Calculated properties

amorphous Al2O3/InAlAs2(001) by r²SCAN with hybrid band edges (remark: a learned potential made the glass; this method failed its lab check) → valence band offset of InAlAs2 with respect to Al2O3 4.21 eV, CBM of Al2O3 above the VBM of InAlAs2 2.90 eV